First-principles data

At the DFT-r2SCAN level, La1 N3 Ta1 (Cm, #8) shows an elastic constant (C11) of 195 GPa, an elastic constant (C12) of 143 GPa, an elastic constant (C13) of 36.9 GPa, an elastic constant (C22) of 350 GPa, an elastic constant (C23) of 155 GPa and an elastic constant (C33) of 218 GPa. According to r2SCAN with HSE06 band edges, Cd-site Nd in Ag2 Cd1 Ga2 S8 Zn3 (P1, #1) (remark: 4f levels left out) has a transition level above valence band (+1/0) of 2.63 eV and a transition level below conduction band (+1/0) of 0.04 eV. At the LC-ωPBE level, I1 La1 Te1 (P4/nmm, #129) shows a theoretical smallest direct gap of 5.602 eV. According to DFT-r2SCAN, Ni1 Sc1 Zn1 (Cmcm, #63) has a plasma energy (a) of 5.7 eV, a plasma energy (b) of 4.2 eV and a plasma energy (c) of 4.2 eV. At the PET-OMat-S (machine-learned potential) level, Hf2 N1 (I4_1/amd, #141) (+0.8% uniaxial strain along [110]) shows a volume of 15.8 Å³ per atom. At the HSE06 + spin-orbit coupling level, Cu1 In1 S3 Zr1 (Cmcm, #63) shows a undoped Seebeck coefficient with scattering by density of states (600 K) of 637 μV/K and a undoped Seebeck coefficient with scattering by density of states (900 K) of 437 μV/K. At the DFT-r2SCAN level, orthorhombic As2O5 (at 600 K) shows a median free path (heat carriers) of 6.2 nm, a median speed (heat carriers) of 2.8 km/s and a median lifetime (heat carriers) of 2.3 ps. According to DFT-HSE06, Cs2NaSb (P63/mmc) has a theoretical band gap of 1.06 eV. According to DFT-r2SCAN, Ag4 Sn3 Sr2 Zn1 (P-4m2, #115) has a field gradient Vzz (Sr) of 2.04 ×10²¹ V/m², a field gradient's asymmetry (Sr) of 0.01, a quadrupole coupling size (Sr) of 15.1 MHz, a highest NQR line (Sr) of 2.51 MHz, a field gradient Vzz (Zn) of 1.79 ×10²¹ V/m² and a field gradient's asymmetry (Zn) of 0.00. According to r2SCAN+rVV10, a random substitutional alloy of NbxTa1−xS2 (x = 0.25) (P6_3/mmc, #194) has a formation energy of -1.22 eV per atom. According to DFT-r2SCAN, Ca1 Ni4 Zn8 (I4/mmm, #139) has a states at the Fermi level per eV per atom of its element (Ca 3d) of 0.49, a states at the Fermi level per eV per atom of its element (Ni 3d) of 0.51 and a states at the Fermi level per eV per atom of its element (Zn 3d) of 0.010. At the DFT-r2SCAN level, Ca7Tl2PbN2 (Cmmm) shows an interband ε2 (3 eV) of 6.1 and an interband ε2 (5 eV) of 5.1. At the DFT-r2SCAN level, Nb12Ga3Sn (Pmmm) shows a states at the Fermi level of 1.34 per eV per atom. According to DFT-r2SCAN, Pd1 Rh1 Sn1 Zn1 (I-4m2, #119) has a volume of 15.4 Å³ per atom. At the DFT-r2SCAN level, TiWCr (I4mm) shows a states at the Fermi level of 0.96 per eV per atom. According to r2SCAN + spin-orbit coupling, conduction electrons in F1 Sb3 Sr5 (I4/mcm, #140) (remark: The undoped crystal's own electrons and holes change the coefficient by 10 μV/K or more up to 10¹⁸ per cm³ at 900 K, and the second set's often at heavier doping and lower temperature too. Those values hang on the gap, and on giving electrons and holes the same relaxation time. r2SCAN usually makes a gap too narrow. HSE06 gives these bands a gap of 0.99 eV) has a Seebeck coefficient at 300 K (doping 1e+18 per cm³) of -498 μV/K, a Seebeck coefficient at 300 K (doping 1e+19 per cm³) of -303 μV/K, a Seebeck coefficient at 300 K (doping 1e+20 per cm³) of -129 μV/K and a Seebeck coefficient at 300 K (doping 1e+21 per cm³) of -36 μV/K. At the DFT-r2SCAN level, the (001) surface of SrReF6 (Fm-3m) (13.0 Å film) shows a net magnetic moment of 0.38 μB per atom. According to DFT-r2SCAN, Cu6 Fe1 O8 (Fm-3m, #225) has a formation energy of -0.84 eV per atom. At the r2SCAN+U level, Ba1 Fe4 Mn1 O8 (P-31m, #162) shows a shear modulus of 45 GPa and a Young's modulus of 120 GPa. According to DFT-r2SCAN, a neutral Zn vacancy in double perovskite La2ZnPtO6 (Zn-rich) has a unrelaxed formation energy of 5.37 eV and a change of net moment of 0.0 μB. At the DFT-HSE06 level, PbMnOsO6 (P-31c) shows a sizes of the largest moments within atomic spheres (Mn) of 2.61 μB, a sizes of the largest moments within atomic spheres (Os) of 0.87 μB and a sizes of the largest moments within atomic spheres (O) of 0.12 μB. According to DFT-r2SCAN, Co4 S8 Sn1 (F-43m, #216) (at 600 K) has a median free path (heat carriers) of 49 nm, a median speed (heat carriers) of 2.9 km/s and a median lifetime (heat carriers) of 16 ps. At the r2SCAN and r2SCAN+rVV10 level, SnP2Se3S3 (R3) shows an electronic permittivity of 7.41, an ionic permittivity of 3.75, a refractive index of 2.72, a birefringence of 0.629, a reflectance below the gap of 0.214 and an electronic polarisability of 35.8 Å³ per formula unit. At the DFT-r2SCAN level, Ga5 Pt3 Sm2 (Ibam, #72) shows a shear modulus of 40 GPa and a Young's modulus of 108 GPa. According to DFT-r2SCAN, Al3 Co2 (I4/mmm, #139) has an absorption of a small sphere in water (400 to 700 nm) of 11 μm²/μm³ and an absorption of a small sphere in water (700 to 1350 nm) of 6.0 μm²/μm³. According to DFT-r2SCAN, H4 S2 Zr5 (I4/mmm, #139) has a net magnetic moment of 0.00 μB per atom. According to r2SCAN with HSE06 band edges, H at an interstitial site in kiddcreekite Cu6SnWS8 (in the growth that favours it most) has a formation energy with Fermi level at valence band top (charge +1) of 0.75 eV, a formation energy with Fermi level at valence band top (charge 0) of 2.22 eV and a formation energy with Fermi level at valence band top (charge -1) of 3.20 eV. According to SevenNet-l3i5 (machine-learned potential), Ge2 La1 Pt1 Sn1 (I4mm, #107) has a lowest optical phonon at the zone centre (negative if imaginary) of 28.37 cm⁻¹. According to DFT-r2SCAN, SrCu(CO3)2 (P-1) has a formation energy of -1.79 eV per atom. According to DFT-r2SCAN, Li4GdTcO6 (C2) has a net magnetic moment of 0.00 μB per atom. According to DFT-r2SCAN, wurtzite-stannite Cu2ZnSiSe4 has a strongest Raman line of 215 cm-1, a strongest Raman line percent of area of 29, a strongest Raman line efficiency of 2900 ×10⁻⁹ per cm per sr, a total Raman efficiency of 9800 ×10⁻⁹ per cm per sr and a mean electronic permittivity of 8.01. At the DFT-r2SCAN level, Fe1 Nb1 (R-3m, #166) shows a shear modulus of 84 GPa and a Young's modulus of 219 GPa.